PET-OMat-S (machine-learned potential) gives In2NAs [P-4m2] a volume of the conventional unit cell (4 atoms) of 88.53 Å³ and a volume per atom of 22.13 Å³.
rSCAN gives CuAuI2 [P-4m2, #115] a cell volume V (Z = 1) of 121.4 Å³.